Task: estimate the r²SCAN result for 237Np Mössbauer spectroscopy of CsNp$_3$O$_9$ in P$\bar{1}$.
Answer: mean isomer shift δ with respect to NpAl$_2$ -51 mm/s

Task: estimate the r²SCAN result for the 237Np Mössbauer spectrum of LiCaNp2O8 in Cm.
Answer: mean isomer shift δ with respect to NpAl$_2$ -64 mm/s

Q: What does r²SCAN give for 237Np Mössbauer spectroscopy of Rb$_3$SrNp$_2$O$_9$ in P3m1?
A: The mean isomer shift δ with respect to NpAl$_2$ is -69 mm/s.